half-Heusler HfPtGe (space group F-43m)
functional: DFT-LDA
lowest optical phonon at the zone centre (negative if imaginary): 176.6 cm⁻¹

AlB2-type TaB<sub>2</sub>
functional: PBE0
Debye temperature: 668 K
measured: Debye temperature 545 K

MnCo<sub>2</sub>Ni (space group I-4m2)
functional: DFT-LDA
net magnetic moment: 0.8 μB per atom

α-quartz SiO2 (space group P3221), F on O's site next to Mg on Si's site
functional: r2SCAN meta-GGA
lowest energy found relative to the nearest pair (charge -1, 3.53 Å apart): 2.16 eV
lowest energy found relative to the nearest pair (charge -1, 3.62 Å apart): 2.60 eV

Mg<sub>2</sub>CdO<sub>3</sub> (space group Cc)
functional: r2SCAN meta-GGA
electrons per atom (filled shells, Cd 4d): 10
band centre from the valence band top (filled shells, Cd 4d): -6.16 eV
electrons per atom (filled shells, O 2p): 5.5
band centre from the valence band top (filled shells, O 2p): -1.47 eV

BiRhI6 (space group C2), -1.5% uniaxial strain along [100]
functional: SevenNet-l3i5+D3(BJ) (machine-learned potential)
energy relative to the unstrained cell: 0.613 meV/atom
uniaxial stress, positive in tension: -0.352 GPa

LaY<sub>2</sub>In (space group Imm2)
functional: r2SCAN meta-GGA
interband ε2 (0.5 eV): 73
interband ε2 (0.75 eV): 52
interband ε2 (1 eV): 27
interband ε2 (1.25 eV): 24
interband ε2 (1.5 eV): 23
interband ε2 (2 eV): 22

Pd<sub>6</sub>PtAu (space group C2/m)
functional: r2SCAN meta-GGA
elastic constant (C46): 0.7 GPa

EuAuIn (space group Pnma)
functional: r2SCAN meta-GGA
elastic constant (C44): 36.0 GPa
elastic constant (C55): 13.6 GPa
elastic constant (C66): 16.9 GPa

SrSnVF<sub>6</sub> (space group P-31c)
functional: r²SCAN+U
field gradient Vzz (V): 0.68 ×10²¹ V/m²
field gradient's asymmetry (V): 0.00
quadrupole coupling size (V): 0.855 MHz
highest NQR line (V): 0.183 MHz
field gradient Vzz (F): 5.13 ×10²¹ V/m²
field gradient's asymmetry (F): 0.56

4H-Ag (space group P63/mmc), (20-23) surface
functional: r2SCAN meta-GGA
surface energy: 1.0 J/m²
measured: Ag (Fm-3m): mean surface energy 1.14 J/m²

zircon (ZrSiO<sub>4</sub>), Al-for-Si substitution next to an Al-for-Si substitution
functional: PBE0
remark: the host may rearrange around Al_Si–Al_Si(+1)
binding energy (positive if they attract) (Al_Si(0) + Al_Si(+1) → Al_Si–Al_Si(+1)): 1.10 eV

KAl<sub>2</sub>Br<sub>8</sub> (space group P-1)
functional: r²SCAN+rVV10
electron density of states mass: 14 m_e
effective density of conduction states at 300 K: 1.3e+21 per cm³
distance to the next conduction band of its spin: 3.95 eV
hole mass: 11 m_e
hole mass within layers: 12 m_e
hole density of states mass: 9.8 m_e

rhombohedral sodium ruthenium fluoride (NaRuF6) (space group R-3)
functional: HSE06 hybrid DFT
theoretical band gap: 3.8 eV

Tl3Y3HfTe8 (space group R-3m)
functional: r²SCAN+rVV10
energy above hull: 26 meV/atom
cohesive energy: 4.29 eV/atom
density: 6.54 g/cm³
formation energy with spin-orbit coupling: -1.131 eV/atom

Rb<sub>2</sub>Li<sub>2</sub>CeS<sub>4</sub> (space group C2/m)
functional: r²SCAN+rVV10
mean Bader basin volume (Rb): 27.9 Å³
mean Bader basin volume (Li): 3.5 Å³
mean Bader basin volume (Ce): 18.5 Å³
mean Bader basin volume (S): 34.7 Å³